{"compound": "Bi2Ga4S9", "space_group": "P21/m, #11", "method": "r²SCAN+rVV10", "conventional cell volume (Z = 2) [Å³]": 630.0}
{"compound": "IrRu", "space_group": "R-3m", "method": "DFT-PBEsol", "unit cell volume (hexagonal axes) [Å³]": 82.23, "number of formula units Z": 3}
{"compound": "CuZn2AlTe4", "space_group": "I-42m, #121", "method": "HSEsol", "volume of the conventional unit cell (16 atoms) [Å³]": 437.9}
{"compound": "SrCa2ONF", "space_group": "Pnma, #62", "method": "DFT-HSE06", "unit cell volume [Å³]": 382.1, "number of atoms in the cell": 24, "volume per atom [Å³]": 15.92}
{"compound": "ScMgAlO4", "space_group": "R3m, #160", "method": "DFT-r2SCAN", "volume of the conventional unit cell (hexagonal axes) [Å³]": 225.7, "number of atoms in the cell": 21}
{"compound": "Li3Ge4Br11", "space_group": "P-1, #2", "method": "r²SCAN+D4", "cell volume V [Å³]": 516.2, "number of formula units Z": 1}
{"compound": "Sr2RuH6", "space_group": "Fm-3m, #225", "method": "DFT-r2SCAN", "unit-cell volume (Z = 4) [Å³]": 437.4}
{"compound": "Zn2SSe", "space_group": "Pmc21", "method": "SevenNet-0 (machine-learned potential)", "conventional cell volume [Å³]": 175.3, "number of atoms in the cell": 8, "volume per atom [Å³]": 21.91}
{"compound": "TiNbCSi", "space_group": "R3m, #160", "method": "MACE-MPA-0 (machine-learned potential)", "volume of the unit cell (hexagonal axes) [Å³]": 164.4, "number of formula units Z": 3, "volume per atom [Å³]": 13.70}
{"compound": "silicon diselenide", "space_group": "Cc, #9", "method": "DFT (LDA)", "unit cell volume (24 atoms) [Å³]": 614.6, "volume per atom [Å³]": 25.61}
{"compound": "NbCrPt6", "space_group": "P4/mmm, #123", "method": "DFT-r2SCAN", "unit-cell volume (8 atoms) [Å³]": 122.7}
{"compound": "HfMoN2", "space_group": "P4/mmm, #123", "method": "DFT (LDA)", "volume of the unit cell [Å³]": 41.65, "number of atoms in the cell": 4, "volume per atom [Å³]": 10.41}
{"compound": "GeSiO4", "space_group": "Cmmm, #65", "method": "DFT-PBE", "volume of the conventional unit cell [Å³]": 107.1, "number of formula units Z": 2}
{"compound": "LaGdO2S", "space_group": "P3m1, #156", "method": "MACE-MPA-0 (machine-learned potential)", "volume of the unit cell [Å³]": 93.19, "number of formula units Z": 1}
{"compound": "MgAg2GeS4", "space_group": "P-42m, #111", "method": "DFT-r2SCAN", "conventional cell volume [Å³]": 178.5, "number of formula units Z": 1}
{"compound": "Y4BiPdTe3", "space_group": "R3m, #160", "method": "r²SCAN+rVV10", "unit cell volume (hexagonal axes) [Å³]": 757.1, "number of atoms in the cell": 27}
{"compound": "C14H28MnN6O4S2", "space_group": "P-1, #2", "method": "r²SCAN+rVV10", "unit cell volume (Z = 1) [Å³]": 515.9}
{"compound": "Ba2LaTaO6", "space_group": "P4/mmm, #123", "method": "SevenNet-0 (machine-learned potential)", "unit cell volume (Z = 1) [Å³]": 168.7}
{"compound": "tin telluride", "space_group": "R3m, #160", "method": "DFT-PBEsol", "conventional cell volume (hexagonal axes) [Å³]": 186.4, "number of formula units Z": 3, "volume per atom [Å³]": 31.07}
{"compound": "Mg2SnSiP4", "space_group": "I-4", "method": "PBE+D3", "volume of the unit cell [Å³]": 370.0, "number of formula units Z": 2}
{"compound": "olivine-type LiHoSiO4", "method": "r²SCAN+rVV10", "cell volume V (Z = 4) [Å³]": 326.5}
{"compound": "CrPaO5", "space_group": "C2", "method": "DFT-r2SCAN", "unit-cell volume [Å³]": 357.8, "number of formula units Z": 4}
{"compound": "V2Sb", "space_group": "I4/mmm, #139", "method": "DFT-PBEsol", "cell volume (12 atoms) [Å³]": 201.5}
{"compound": "CaYLiS3", "space_group": "C2/m, #12", "method": "DFT-PBEsol", "unit cell volume (24 atoms) [Å³]": 491.3}